tetragonal Au$_{2}$CdSiTe$_{4}$ (space group I-42m), on the lattice of Au2ZnSiTe4 by PBEsol (remark: without LO-TO splitting) → highest Γ-point phonon frequency 352 1/cm